At the r²SCAN level, Ga3 Y2 Zn5 in Ibam, #72 shows a Drude plasma energy ħΩ_p of 4.97 eV, a r.m.s. Fermi speed of 7.75 ×10⁵ m/s, a ρ0 × λ of 16.6 ×10⁻¹⁶ Ω m², a lowest Drude plasma frequency of 4.70 eV, a plasma frequency along the direction where it is highest of 5.33 eV and a resistivity–mean free path product along the best axis of 13.9 ×10⁻¹⁶ Ω m².
According to r²SCAN, Fe5 Ti6 W1 in Immm, #71 has a Drude plasma energy ħΩ_p of 4.30 eV, a r.m.s. Fermi speed of 3.70 ×10⁵ m/s, a ρ0 × λ of 10.9 ×10⁻¹⁶ Ω m², a lowest Drude plasma frequency of 4.04 eV, a plasma frequency along the direction where it is highest of 4.45 eV and a resistivity–mean free path product along the best axis of 10.4 ×10⁻¹⁶ Ω m².
At the r²SCAN level, Pt3 Si5 Zn1 in C2/c, #15 shows a Drude plasma energy ħΩ_p of 5.01 eV, a r.m.s. Fermi speed of 8.01 ×10⁵ m/s, a ρ0 × λ of 17.1 ×10⁻¹⁶ Ω m², a lowest Drude plasma frequency of 4.62 eV, a plasma frequency along the direction where it is highest of 5.26 eV and a resistivity–mean free path product along the best axis of 15.3 ×10⁻¹⁶ Ω m².
According to r²SCAN, Ir8 Sr1 Y3 in R3m, #160 has a Drude plasma energy ħΩ_p of 2.90 eV, a r.m.s. Fermi speed of 2.87 ×10⁵ m/s, a ρ0 × λ of 18.1 ×10⁻¹⁶ Ω m², a lowest Drude plasma frequency of 2.73 eV, a plasma frequency along the direction where it is highest of 2.98 eV and a resistivity–mean free path product along the best axis of 17.2 ×10⁻¹⁶ Ω m².
At the r²SCAN level, Al1 Au1 Y2 in P4/mmm, #123 shows a Drude plasma energy ħΩ_p of 4.39 eV, a r.m.s. Fermi speed of 5.20 ×10⁵ m/s, a ρ0 × λ of 14.0 ×10⁻¹⁶ Ω m², a lowest Drude plasma frequency of 4.34 eV, a plasma frequency along the direction where it is highest of 4.50 eV and a resistivity–mean free path product along the best axis of 13.6 ×10⁻¹⁶ Ω m².
At the r²SCAN level, ζ-MnZn13 shows a Drude plasma energy ħΩ_p of 3.78 eV, a r.m.s. Fermi speed of 6.04 ×10⁵ m/s, a ρ0 × λ of 22.6 ×10⁻¹⁶ Ω m², a lowest Drude plasma frequency of 2.54 eV, a plasma frequency along the direction where it is highest of 4.27 eV and a resistivity–mean free path product along the best axis of 18.2 ×10⁻¹⁶ Ω m².
At the r²SCAN level, Co1 Ga1 Rh1 S4 in P4122, #91 shows a Drude plasma energy ħΩ_p of 1.68 eV, a r.m.s. Fermi speed of 2.60 ×10⁵ m/s, a ρ0 × λ of 50.1 ×10⁻¹⁶ Ω m², a lowest Drude plasma frequency of 1.63 eV, a plasma frequency along the direction where it is highest of 1.70 eV and a resistivity–mean free path product along the best axis of 46.5 ×10⁻¹⁶ Ω m².
At the r²SCAN level, Ba2 Ga3 In4 Pd1 in P-4m2, #115 shows a Drude plasma energy ħΩ_p of 3.93 eV, a r.m.s. Fermi speed of 5.35 ×10⁵ m/s, a ρ0 × λ of 20.2 ×10⁻¹⁶ Ω m², a lowest Drude plasma frequency of 3.08 eV, a plasma frequency along the direction where it is highest of 4.29 eV and a resistivity–mean free path product along the best axis of 16.9 ×10⁻¹⁶ Ω m².
At the r²SCAN level, Ge1 Ta1 Ti2 in P4/mmm, #123 shows a Drude plasma energy ħΩ_p of 3.76 eV, a r.m.s. Fermi speed of 3.30 ×10⁵ m/s, a ρ0 × λ of 12.5 ×10⁻¹⁶ Ω m², a lowest Drude plasma frequency of 3.42 eV, a plasma frequency along the direction where it is highest of 3.91 eV and a resistivity–mean free path product along the best axis of 11.5 ×10⁻¹⁶ Ω m².
At the r²SCAN level, Cu2 Ga3 La1 in P6/mmm, #191 shows a Drude plasma energy ħΩ_p of 5.11 eV, a r.m.s. Fermi speed of 7.77 ×10⁵ m/s, a ρ0 × λ of 15.0 ×10⁻¹⁶ Ω m², a lowest Drude plasma frequency of 4.91 eV, a plasma frequency along the direction where it is highest of 5.21 eV and a resistivity–mean free path product along the best axis of 14.3 ×10⁻¹⁶ Ω m².
According to r²SCAN, BaY4Zn5 in P4/mmm has a Drude plasma energy ħΩ_p of 3.48 eV, a r.m.s. Fermi speed of 3.69 ×10⁵ m/s, a ρ0 × λ of 16.6 ×10⁻¹⁶ Ω m², a lowest Drude plasma frequency of 2.41 eV, a plasma frequency along the direction where it is highest of 3.90 eV and a resistivity–mean free path product along the best axis of 13.3 ×10⁻¹⁶ Ω m².
At the r²SCAN level, Ni2 Rh1 Sn4 in R-3m, #166 shows a Drude plasma energy ħΩ_p of 5.86 eV, a r.m.s. Fermi speed of 8.24 ×10⁵ m/s, a ρ0 × λ of 12.0 ×10⁻¹⁶ Ω m², a lowest Drude plasma frequency of 4.08 eV, a plasma frequency along the direction where it is highest of 6.58 eV and a resistivity–mean free path product along the best axis of 9.63 ×10⁻¹⁶ Ω m².